Simulation summary

compound, space group, case, functional, remark, surface ionization potential [eV]
PrZnSbO, "P4/nmm, #129", "(102) surface, outermost layer ZnO, subsurface Sb, from the bulk band edges", HSE, 4f levels left out, 3.91